Calculated properties

Crystal, Space group, System, Functional, Remark, Result
brookite TiO2, -, "native Ti interstitial (Ti_i), in the growth that favours it most", r²SCAN with HSE06 band edges, further charges may be stable, formation energy with Fermi level at valence band top (charge +4) -12.25 eV; formation energy with Fermi level at valence band top (charge +3) -9.07 eV; formation energy with Fermi level at valence band top (charge +2) -5.78 eV
Ba1 Bi1 Sb1, P21/m, -, r²SCAN+rVV10, -, "electrons per atom (filled shells, Ba 5p) 6.0; band centre from the Fermi level (filled shells, Ba 5p) -14.01 eV; electrons per atom (filled shells, Bi 6s) 1.9; band centre from the Fermi level (filled shells, Bi 6s) -10.70 eV; electrons per atom (filled shells, Bi 6p) 3.7; band centre from the Fermi level (filled shells, Bi 6p) -2.18 eV"
P2O3, P21, -, r²SCAN+rVV10, -, mean Bader basin volume (P) 13.2 Å³; mean Bader basin volume (O) 14.5 Å³
ordered Ta0.8125Nb0.1875, Amm2, -, r2SCAN, -, interband ε2 (3 eV) 16; interband ε2 (5 eV) 17